formula & symmetry & method & result \\
\hline
CuRu & P3m1 & DFT (PBEsol) & cell volume (Z = 4) 101.2 Å³; volume per atom 12.64 Å³ \\
ScYN2 & P4/mmm & r2SCAN meta-GGA & volume of the unit cell 52.70 Å³; number of atoms in the cell 4; volume per atom 13.17 Å³ \\